Computed values

DFT (r2SCAN) run on tetragonal Mo2Ru5GaB2 [P4/mbm] finished: electronic DOS at the Fermi energy = 0.30 per eV per atom
r2SCAN+rVV10 run on monoclinic Sr2CaLaSe4 [P2/m] finished: La 5d electron count per atom (filled states) = 2.1, La 4f electron count per atom (filled states) = 0.2, occupied La 4f band centre relative to E_F = -3.38 eV, Se 4p electron count per atom (filled states) = 5.1, occupied Se 4p band centre relative to E_F = -4.22 eV
r2SCAN shifted to the HSE06 gap run on orthorhombic Ag2PdF5 [Immm] finished: a-axis refractive index at 589 nm = 3.39, n_b(589 nm) = 1.92, refractive index along the c axis at 589 nm = 1.95
DFT-PBEsol run on rhombohedral ScBiSbInO6 [R3], P = 4 GPa finished: frequency of the lowest Γ-point optical mode (negative values denote imaginary frequencies) = 92.47 cm-1, average electronic part of the relative permittivity = 6.015, isotropically averaged refractive index n(λ → ∞) = 2.453, n_e − n_o = -0.123
r2SCAN+rVV10 with HSE06 band edges run on tetragonal BaHI(001)/cubic In2O3(100) finished: barrier height for holes going from BaHI to In2O3 = 1.72 eV, barrier height for electrons going from In2O3 to BaHI = 2.61 eV
PET-OMAD-S (machine-learned potential) run on rhombohedral GaAlP2 [R3m], biaxially strained by +1.5% in the (0001) plane finished: frequency of the lowest Γ-point optical mode (negative values denote imaginary frequencies) = 88.11 cm-1
r2SCAN+rVV10 run on tetragonal ZnIn2SnSb4 [I-42m] finished: effective mass of electrons = 0.02 m0
DFT (r2SCAN) run on monoclinic Li3Y2InF12 [C2/c] finished: calculated density = 4.32 g/cc, formation energy ΔE_cp relative to the most competing phases = 2 meV/atom, E_coh = 5.13 eV per atom